Simulation summary

Compound; Symmetry; Method; Result
pyrite-type cobalt phosphosulfide; -; r2SCAN+rVV10; "volume of the unit cell 156.6 Å³; number of atoms in the cell 12"
AlIn3; Pm-3m; r²SCAN; "volume of the unit cell 95.97 Å³; number of formula units Z 1"
Zr2AgZn; P4/mmm; r²SCAN; "volume of the unit cell 76.30 Å³; number of formula units Z 1; volume per atom 19.07 Å³"
KGe2Br5; I4/mcm; PET-OMat-S (machine-learned potential); "volume of the unit cell 1042 Å³; number of formula units Z 4; volume per atom 32.57 Å³"